compound & symmetry & case & theory & adsorption energy of H in the RPA [eV] & adsorption energy of Cl in the RPA [eV] & adsorption energy of H less that of Cl in the RPA [eV] \\
\hline
Zr₂CuBi₃ intermetallic & P4̄m2, #115 & (0 0 1) slab, sites: 1 & RPA, on RPBE's structures & -0.33 & -0.85 & 0.51 \\